Within r²SCAN, a neutral Hf vacancy (12-fold site) in Hf3PTe3 [P21/m] (28-atom cell) is found to have a DOS near EF (about ±0.4 eV) of 0.372 states/eV per atom.